Simulation summary

r2SCAN+U gives Li2FeIO6 (No. 148) a unit cell volume (hexagonal axes) of 299.7 Å³, a number of formula units Z of 3 and a volume per atom of 9.990 Å³.

GGA-PBE gives SrAu (Pm-3m) a unit cell volume of 56.78 Å³ and a number of formula units Z of 1.

GGA-PBEsol predicts that the Cr-Pt-Cd compound CrPt2Cd (No. 123) has a unit cell volume (4 atoms) of 60.29 Å³ and a volume per atom of 15.07 Å³.

MACE-MPA-0+D3(BJ) (machine-learned potential) gives aluminum gallium nitride (AlGaN2) (No. 156) a unit cell volume (12 atoms) of 131.1 Å³ and a volume per atom of 10.92 Å³.

optB88-vdW predicts that CdSrICl3 (R3m) has a unit cell volume (hexagonal axes, 18 atoms) of 555.5 Å³ and a volume per atom of 30.86 Å³.

r2SCAN meta-GGA gives barium uranium manganese oxide (Ba2UMnO6) (No. 225) a unit cell volume (40 atoms) of 604.4 Å³.

SOGGA11 gives zinc-blende MgSe (No. 216) (remark: doubtful: the cells may be in different spin or electronic states, so their differences needn't come from the stated change) a unit cell volume of 220.2 Å³, a number of formula units Z of 4 and a volume per atom of 27.52 Å³.

PET-MAD-S 1.6 (machine-learned potential) predicts that titanium tungsten oxide (TiWO4) (No. 65) has a unit cell volume (Z = 2) of 129.4 Å³.

r2SCAN meta-GGA predicts that BaZn2(AsO4)2 (No. 14) has a unit cell volume (Z = 4) of 832.5 Å³ and a volume per atom of 16.01 Å³.

r2SCAN meta-GGA gives Hf2GeO2 (No. 194) a unit cell volume of 145.6 Å³ and a number of atoms in the cell of 10.

HISS gives CdBeSSe (P3m1) a unit cell volume (Z = 3) of 250.8 Å³.

r2SCAN+rVV10 gives CaHf2N3 (P-3m1) a unit cell volume (6 atoms) of 74.10 Å³ and a volume per atom of 12.35 Å³.

PET-MAD-S 1.6 (machine-learned potential) predicts that CuAg2Pd (I4/mmm) has a unit cell volume of 122.8 Å³ and a number of formula units Z of 2.

GGA-PBE predicts that the Ta-Nb compound Ta5Nb (No. 47) has a unit cell volume of 111.5 Å³ and a number of formula units Z of 1.

GGA-PBEsol gives Sc4SbS3 (No. 25) a unit cell volume of 154.7 Å³ and a number of atoms in the cell of 8.

MACE-MPA-0 (machine-learned potential) gives Os2Hg2O7 (Fd-3m) a unit cell volume of 1122 Å³ and a number of atoms in the cell of 88.

DFT-LDA predicts that SnGeSi6 (Cm) has a unit cell volume (16 atoms) of 340.4 Å³.

r2SCAN+rVV10 predicts that Nd3HfAs5 (P63/mcm) has a unit cell volume of 409.9 Å³ and a number of atoms in the cell of 18.

r2SCAN meta-GGA predicts that scandium titanium nitride (Sc4TiN5) (No. 71) has a unit cell volume (Z = 2) of 218.2 Å³.

r2SCAN-L gives Ba3SSe2 (No. 71) a unit cell volume of 420.2 Å³ and a number of atoms in the cell of 12.

GGA-PBEsol gives tungsten rhenium oxide (W3ReO12) (No. 107) a unit cell volume of 439.7 Å³, a number of atoms in the cell of 32 and a volume per atom of 13.74 Å³.

GGA-PBE predicts that Ge5S4Se (I4/mmm) has a unit cell volume (20 atoms) of 425.5 Å³ and a volume per atom of 21.28 Å³.

SCAN+rVV10 predicts that ScSeF (No. 129) has a unit cell volume of 90.30 Å³ and a number of atoms in the cell of 6.

HISS gives yttrium nickel germanide (YNi4Ge) (No. 65) a unit cell volume (Z = 2) of 163.4 Å³.